DFT results

According to r²SCAN+rVV10, Fe5Si (space group P-3m1) has a cell volume V of 68.22 Å³, a number of atoms in the cell of 6 and a volume per atom of 11.37 Å³.
According to r2SCAN meta-GGA, lead metasilicate (PbSiO3) (space group Pm-3m, cubic) has a volume of the conventional unit cell (5 atoms) of 50.52 Å³.
At the PBE+D3(BJ) level, ordered BiSbSe1.5Te1.5 (space group C2/m, monoclinic) shows a volume of the conventional unit cell (20 atoms) of 597.1 Å³.
At the r²SCAN+rVV10 level, ordered RbAgCd0.5Hg0.5Se2 (space group C222, orthorhombic) shows a unit cell volume (20 atoms) of 539.3 Å³.
At the SevenNet-l3i5 (machine-learned potential) level, ordered Ba0.5Ca0.5Se (space group R-3m, rhombohedral) shows a volume of the conventional unit cell (hexagonal axes) of 380.5 Å³, a number of atoms in the cell of 12 and a volume per atom of 31.71 Å³.
According to r²SCAN-L, AlB2 (space group P6/mmm) has a volume of the conventional unit cell (Z = 1) of 25.21 Å³.
According to PET-OMat-S (machine-learned potential), RuZrTaN3 (space group P-6, hexagonal) has a unit cell volume (6 atoms) of 70.44 Å³ and a volume per atom of 11.74 Å³.
At the r²SCAN+U level, Co2Ba2CsF11 (space group I4/mmm, tetragonal) shows a unit cell volume (32 atoms) of 547.5 Å³.
According to r2SCAN meta-GGA, GaSr2N (space group Cmcm, orthorhombic) has a cell volume of 391.5 Å³ and a number of atoms in the cell of 16.
According to PET-MAD-S 1.6 (machine-learned potential), Ti2Nb2CN3 (space group Cmmm, orthorhombic) has a unit-cell volume of 166.3 Å³, a number of formula units Z of 2 and a volume per atom of 10.40 Å³.
According to HSE06 hybrid DFT, CdHg3Te4 (space group I-42m) has a unit-cell volume (16 atoms) of 564.8 Å³.
According to TM, HfTiO4 (space group Cmmm) has a conventional cell volume (12 atoms) of 138.0 Å³.
At the r²SCAN+U level, nickel phosphate (Ni3(PO4)2) (space group P-1, triclinic) shows a unit cell volume (Z = 1) of 141.8 Å³.
At the rVV10 level, mercurous iodide (HgI) (space group I4/mmm, tetragonal) shows a unit cell volume (8 atoms) of 326.4 Å³ and a volume per atom of 40.80 Å³.
At the vdW-DF-C09 level, elpasolite CLLC (space group Fm-3m, cubic) shows a cell volume V of 1183 Å³ and a number of formula units Z of 4.
According to r2SCAN meta-GGA, CaK6Si8 (space group Pa-3, cubic) has a cell volume V of 2146 Å³, a number of formula units Z of 4 and a volume per atom of 35.77 Å³.
At the r2SCAN meta-GGA level, AlScCa3SiS8 (space group P21/c, monoclinic) shows a cell volume (56 atoms) of 1270 Å³.
According to SevenNet-0 (machine-learned potential), Ta2V3Rh (space group R-3m) has a unit cell volume (hexagonal axes) of 276.1 Å³, a number of atoms in the cell of 18 and a volume per atom of 15.34 Å³.
At the DFT (PBEsol) level, Ga5N2PAs2 (space group R3m, rhombohedral) shows a unit cell volume (hexagonal axes) of 521.2 Å³ and a number of formula units Z of 3.
According to DFT (PBE), K4NaAgCl6 (space group Cmmm) has a cell volume V (Z = 2) of 701.3 Å³.
According to DFT (PBEsol), ZnAgPS4 (space group I-4, tetragonal) has a unit cell volume (Z = 2) of 299.2 Å³ and a volume per atom of 21.37 Å³.
At the r2SCAN meta-GGA level, Ni6Ba5KO18 (space group P-62m, hexagonal) shows a volume of the unit cell of 396.9 Å³, a number of atoms in the cell of 30 and a volume per atom of 13.23 Å³.
According to r2SCAN meta-GGA, Al2LaAs3 (space group Cmc21, orthorhombic) has a volume of the conventional unit cell (Z = 4) of 642.7 Å³.
At the r²SCAN+D4 level, AsF3 (space group P31c) shows a unit cell volume of 282.7 Å³, a number of atoms in the cell of 16 and a volume per atom of 17.67 Å³.